First-principles data

Ba8Ge2Si (space group C2/m); r2SCAN; conventional cell volume 933.2 Å³; number of atoms in the cell 22; volume per atom 42.42 Å³
Ag2NiAu (space group Cmmm); r2SCAN; volume of the unit cell 124.5 Å³; number of atoms in the cell 8
tetragonal NiAl₃ intermetallic (space group I4/mmm); MACE-MPA-0 (machine-learned potential); volume of the unit cell 111.6 Å³; number of atoms in the cell 8
tetragonal Ag₂BeGeSe₄ (space group I4̄2m); PBEsol; unit cell volume 359.5 Å³; number of formula units Z 2
Cr2GaC (space group P63/mmc); r2SCAN; cell volume 94.88 Å³; number of formula units Z 2; volume per atom 11.86 Å³
Bi2CoPd3O8 (space group P-1); r²SCAN+U; unit cell volume (Z = 1) 171.1 Å³; volume per atom 12.22 Å³
orthorhombic Hf₅NiOs₄ intermetallic (space group Cmcm); r2SCAN; cell volume V (Z = 4) 678.4 Å³; volume per atom 16.96 Å³
triclinic SnGa₂Si₃O₁₁ (space group P1); SevenNet-l3i5+D3(BJ) (machine-learned potential); unit cell volume (17 atoms) 236.7 Å³